{"compound": "cubic W7Ti", "space_group": "Im-3m", "system": "Hf atom occupying a Ti lattice site, 1 in every 4 substituted", "method": "MS-B86bl", "density of states N(E) averaged over approximately E_F ± 0.4 eV [states/eV per atom]": 0.437}
{"compound": "rhombohedral KNCO (11-20)", "space_group": "R3m", "system": "thickness t = 6.2 Å", "method": "r2SCAN+rVV10", "surface energy per unit area [J/m2]": 0.2}
{"compound": "orthorhombic CuY3O", "space_group": "Cmcm", "method": "DFT-r2SCAN", "bulk modulus [GPa]": 82.1}
{"compound": "monoclinic Bi4Pd3", "space_group": "C2/m", "method": "DFT-r2SCAN", "intensity reflection coefficient at 450 nm [%]": 59, "intensity reflection coefficient at 550 nm [%]": 68, "intensity reflection coefficient at 633 nm [%]": 68, "intensity reflection coefficient at 650 nm [%]": 69}